Simulation summary

r2SCAN run on RhTi6S12 (#12) finished: avg. Bader charge (Rh) = 0.52 e, avg. Bader charge (Ti) = 1.80 e, avg. Bader charge (S) = -0.94 e
r2SCAN run on Zr2O(AsO4)2 (#12) finished: avg. Bader charge (Zr) = 2.76 e, avg. Bader charge (As) = 2.92 e, avg. Bader charge (O) = -1.26 e
r2SCAN run on La6FeRh2 (P21/c) finished: avg. Bader charge (La) = 0.85 e, avg. Bader charge (Fe) = -1.41 e, avg. Bader charge (Rh) = -1.85 e
r2SCAN run on Cs3AmF8 (I4/mmm) finished: avg. Bader charge (Cs) = 0.94 e, avg. Bader charge (Am) = 2.86 e, avg. Bader charge (F) = -0.71 e
r2SCAN+U run on Zn2NiF6 (#12) finished: avg. Bader charge (Zn) = 1.53 e, avg. Bader charge (Ni) = 1.52 e, avg. Bader charge (F) = -0.76 e
r2SCAN+rVV10 run on LiNpI6 (#162) finished: avg. Bader charge (Li) = 0.90 e, avg. Bader charge (Np) = 1.84 e, avg. Bader charge (I) = -0.46 e
r2SCAN run on Ca2Rh3O8 (#12) finished: avg. Bader charge (Ca) = 1.63 e, avg. Bader charge (Rh) = 1.60 e, avg. Bader charge (O) = -1.01 e
r2SCAN run on ScNi2Pt (#123) finished: avg. Bader charge (Sc) = 1.59 e, avg. Bader charge (Ni) = -0.21 e, avg. Bader charge (Pt) = -1.16 e